DFT results

| formula | space group | functional | result |
|---|---|---|---|
| uranium technetium silicide (U$_4$Tc$_7$Si$_6$) | Im-3m, No. 229 | r2SCAN meta-GGA | average Bader volume per U atom 18.2 Å^3; average Bader volume per Tc atom 16.2 Å^3; average Bader volume per Si atom 14.9 Å^3 |
| Mn5Pd6Ge | C2/m | r2SCAN meta-GGA | average Bader volume per Mn atom 11.4 Å^3; average Bader volume per Pd atom 17.6 Å^3; average Bader volume per Ge atom 14.7 Å^3 |
| magnesium platinum oxide (MgPt$_3$O$_6$) | Cmmm, No. 65 | r2SCAN meta-GGA | average Bader volume per Mg atom 5.1 Å^3; average Bader volume per Pt atom 14.3 Å^3; average Bader volume per O atom 10.6 Å^3 |
| Bi$_4$SeS$_2$ | R-3m, No. 166 | r2SCAN+rVV10 | average Bader volume per Bi atom 29.2 Å^3; average Bader volume per Se atom 29.9 Å^3; average Bader volume per S atom 28.6 Å^3 |
| rubidium strontium protactinium sulfide (Rb$_3$Sr$_2$PaS$_6$) | C2/m, No. 12 | r2SCAN+rVV10 | average Bader volume per Rb atom 28.5 Å^3; average Bader volume per Sr atom 19.1 Å^3; average Bader volume per Pa atom 18.9 Å^3; average Bader volume per S atom 35.4 Å^3 |
| Pd$_5$Pt$_2$Cu$_5$ intermetallic | C2/m, No. 12 | r2SCAN meta-GGA | average Bader volume per Pd atom 15.1 Å^3; average Bader volume per Pt atom 16.9 Å^3; average Bader volume per Cu atom 11.0 Å^3 |